{"compound": "SrHgTa2O7", "space_group": "Imma", "method": "HSE", "theoretical band-gap energy [eV]": 3.87}
{"compound": "Rb2Co2PaO6", "space_group": "Cm", "method": "HSE", "theoretical band-gap energy [eV]": 2.25}
{"compound": "Sb3BO6", "space_group": "P21", "method": "HSE", "theoretical band-gap energy [eV]": 4.39}
{"compound": "titanite-type CaSi2O5", "space_group": "C2/c", "method": "HSE", "theoretical band-gap energy [eV]": 6.96}
{"compound": "Mn(CO3)2", "space_group": "R-3", "method": "HSE", "theoretical band-gap energy [eV]": 3.22}
{"compound": "Ga3AlBi3N", "space_group": "Pmm2", "method": "r²SCAN", "theoretical band-gap energy [eV]": 0.00}
{"compound": "BaSnO3", "space_group": "R-3", "system": "at 10 GPa", "method": "HSE", "theoretical band-gap energy [eV]": 4.80, "measured": "BaSnO3 (cubic): band gap 2.95 eV (single crystal, indirect, undoped, optical absorption)"}
{"compound": "NiMn2Te3", "space_group": "P21/m", "method": "HSE", "theoretical band-gap energy [eV]": 0.00}
{"compound": "C13H12N2O2", "space_group": "P-1", "system": "at 1 GPa", "method": "DFT-LDA", "theoretical band-gap energy [eV]": 2.03}
{"compound": "CaDy2Te4", "space_group": "C2/m", "method": "HSE", "remark": "4f levels left out", "theoretical band-gap energy [eV]": 1.58}
{"compound": "Mn2FeSn", "space_group": "F-43m", "system": "(110) surface, 4.2-Å-thick slab", "method": "HISS", "theoretical band-gap energy [eV]": 0.00}
{"compound": "Sr2V0.25Ir0.75O4", "space_group": "I4/mmm", "system": "disordered solid solution", "method": "HSE", "theoretical band-gap energy [eV]": 0.72}